First-principles data

crystal  symmetry  functional  result
RhPd2  P-3m1, trigonal  DFT-PBEsol  unit cell volume 42.57 Å³; number of atoms in the cell 3
orthorhombic Y2W3O12  Pbcn  DFT-r2SCAN  volume of the unit cell 1435 Å³; number of formula units Z 4; volume per atom 21.10 Å³